First-principles data

Ir₂Si (iridium silicide) (Pnma) was studied in PBEsol+SOC, where its electron-phonon coupling strength equals 0.43, its Σλ_ν/λ for the three lowest phonon branches (ν = 1–3) equals 13 %, its superconducting transition temperature equals 0.48 K, its anisotropic superconducting transition temperature equals 0.51 K, its superconducting transition temperature from the McMillan formula equals 0.53 K and its Tc^AD equals 0.54 K. Within DFT (r2SCAN), Na₆CdCl₈ (sodium cadmium chloride) (Fm3̄m) is found to have a one-dimensional r.m.s. amplitude of vibration of sodium atoms at 298 K of 0.149 Å, a one-dimensional r.m.s. amplitude of vibration of cadmium atoms at 298 K of 0.129 Å and a one-dimensional r.m.s. amplitude of vibration of chlorine atoms at 298 K of 0.134 Å. CaNiP₂O₇ (P1̄) (at T = 300 K) was studied in r2SCAN+U, where its phonon frequency below which 50% of the heat is carried equals 66 1/cm and its phonon frequency below which 90% of the heat is carried equals 213 1/cm. Fr₂LiAcBr₆ (francium lithium actinium bromide) (Fm3̄m) was studied in r2SCAN+rVV10, where its E_hull equals 26 meV/atom, its volumetric mass density equals 5.21 g/cc and its ΔEf with SOC equals -2.089 eV per atom. C₁₂H₁₀Br₄ (P1̄) was studied in r2SCAN+rVV10, where its bulk modulus B0 equals 12 GPa. Sr₂EuTe₃ (strontium europium telluride) (P3̄m1) was studied in hybrid DFT (HSE06), where its calculated minimum direct band gap equals 1.87 eV. Within r2SCAN+U, MgV₂O₅ (magnesium vanadium oxide) (Cmcm) is found to have a largest sphere-integrated spin magnetic moment of 0.70 Bohr magnetons. Sr2LaIr9 (R-3m) was studied in DFT (r2SCAN), where its PDOS(EF) of strontium 4d orbitals per eV per atom of Sr equals 0.16, its PDOS(EF) of lanthanum 5d orbitals per eV per atom of La equals 0.24, its PDOS(EF) of lanthanum 4f orbitals per eV per atom of La equals 0.077 and its PDOS(EF) of iridium 5d orbitals per eV per atom of Ir equals 0.92. Within DFT (r2SCAN), Yb₂MnS₄ thiospinel is found to have an E_hull of 54 meV/atom, a cohesive energy (E_coh) of 4.49 eV per atom, a volumetric mass density of 5.38 g/cc, a ΔEf with SOC of -1.791 eV per atom and an electronic density of states N(EF) with SO coupling of 0.71 per eV per atom. Experimentally, it has a density of 5.36 g/cm³ (spinel). K₆O₂S (P3̄1m) was studied in DFT-LDA, where its lowest zone-centre optic mode frequency (negative when imaginary) equals 22.46 1/cm. F-43m CdSe(111)A on R-3m GeSb2Te4(0001) was studied in r2SCAN+rVV10, where its ideal work of separation equals 0.36 J m-2, its shortest interatomic distance across the interface equals 3.19 Å and its interface dipole barrier equals 0.40 eV. Cr(110) on an Al-terminated Ti₂AlC(0001) (211 MAX structure) substrate was studied in r2SCAN+rVV10, where its interfacial distance equals 2.15 Å. Within DFT (r2SCAN), Na₅CuO₄ (sodium copper oxide) (P4/nmm) is found to have a Bader volume averaged over Na sites of 8.1 Å³, a Bader volume averaged over Cu sites of 11.5 Å³ and a Bader volume averaged over O sites of 17.1 Å³. Within r2SCAN+rVV10 and r2SCAN, Ba₄BiAsO (I4mm) is found to have a mean polar LO phonon energy of 19 meV. Within hybrid DFT (HSE06), Au₃BiTe₄ (gold bismuth telluride) (I4/mmm) (constrained to the In₃BiTe₄ lattice) (remark: doubtful) is found to have a near-Fermi-level density of states (DOS, window half-width ≈ 0.2 eV) of 0.562 states/eV per atom. Within r2SCAN+SOC, SrGa₂O₄ (strontium gallium oxide) (P2₁/c) is found to have an energy separation of the spin-split valence bands of 0.00 meV, a valence-band linear Rashba/Dresselhaus spin-splitting coefficient of 0.00 eV Å, a CB spin splitting of 0.00 meV and a spin-splitting coefficient αCB of 0.00 eV Å.